Compound; Space group; System; Method; ΔE_sub [eV]
A15 Mo3Sn; Pm-3n; Ti dopant on a Sn site (TiSn), substitution level 1/8; hybrid DFT (HSE06); -0.5